InNbMoO7 (space group P2_1/m, no. 11) was studied in r2SCAN+rVV10, where its bulk modulus B_0 equals 88 GPa. ZrPt2Cu2 (space group C2/m, no. 12) was studied in r²SCAN, where its elastic stiffness constant C11 equals 238 GPa, its elastic stiffness constant C12 equals 173 GPa, its elastic stiffness constant C13 equals 142 GPa, its elastic stiffness constant C22 equals 253 GPa, its elastic stiffness constant C23 equals 158 GPa and its elastic stiffness constant C33 equals 298 GPa. La2IrCl2 (space group P-3m1, no. 164) was studied in r²SCAN, where its ΔH_f equals -1.8 eV/atom. Within r²SCAN, RhGaGe (space group F-43m, no. 216) is found to have an optical dielectric constant (real part, 633 nm) of -4.6 and a dielectric loss factor ε″ at 633 nm wavelength of 8.7.